{"formula": "uranium trialuminide (UAl3)", "sg": "Pm-3m, no. 221", "xc": "DFT (PBE)", "formation energy [eV per atom]": -0.15, "experiment": "formation enthalpy -114.3 kJ/mol"}
{"formula": "Sr2PdSn6", "sg": "P-3m1", "case": "(11-21) surface", "xc": "DFT (r2SCAN)", "work function [eV]": 3.60}
{"formula": "Cu1 Nb2 O1 S5", "sg": "P1, no. 1", "xc": "DFT (r2SCAN)", "lowest optical phonon at the zone centre (negative if imaginary) [cm⁻¹]": 89.73}
{"formula": "CuNiRhS4", "sg": "Imma", "xc": "DFT (r2SCAN)", "unscreened plasma energy of free electrons [eV]": 1.04, "least unscreened plasma energy over polarisations [eV]": 0.89, "lowest plasmon [eV]": 21.62, "sunlight absorbed by an opaque piece [%]": 56, "daylight through a 10 nm film [%]": 32, "width of hyperbolic range [eV]": 0.00}